Calculated properties

formula  symmetry  functional  result
monoclinic ordered In1.75Ga0.25Se5  Cm  r2SCAN+rVV10  formation energy from the elements -0.43 eV/atom
orthorhombic Al3Ca7N2  Cmmm  r2SCAN meta-GGA  electric field gradient (EFG) V_zz at nitrogen nuclei 0.80 ×10²¹ V/m²; asymmetry parameter of the electric field gradient at N 0.67; abs(C_Q) for N 0.395 MHz; max. NQR freq. (N) 0.363 MHz